SrNiCuZn (space group R3m) by r2SCAN → phonon contribution to the basal-plane electrical resistivity at 300 K 8.605 μΩ cm, c-axis resistivity due to electron-phonon scattering at 300 K 48.81 μΩ cm, electron-phonon coupling constant λ 0.255, mean free path of electrons at 300 K 12.32 nm
Ni2AuIn (space group #123) by r2SCAN (remark: doubtful) → phonon contribution to the basal-plane electrical resistivity at 300 K 14.19 μΩ cm, c-axis resistivity due to electron-phonon scattering at 300 K 8.841 μΩ cm, electron-phonon coupling constant λ 0.121, mean free path of electrons at 300 K 19.57 nm
LaPt2Sn (space group R-3m), on the lattice of LaPt2Ga by r2SCAN → phonon contribution to the basal-plane electrical resistivity at 300 K 15.79 μΩ cm, c-axis resistivity due to electron-phonon scattering at 300 K 44.92 μΩ cm, electron-phonon coupling constant λ 0.600, mean free path of electrons at 300 K 6.127 nm
Y2SiS (space group #141) by r2SCAN (remark: doubtful) → phonon contribution to the basal-plane electrical resistivity at 300 K 33.57 μΩ cm, c-axis resistivity due to electron-phonon scattering at 300 K 31.68 μΩ cm, electron-phonon coupling constant λ 0.121, mean free path of electrons at 300 K 18.93 nm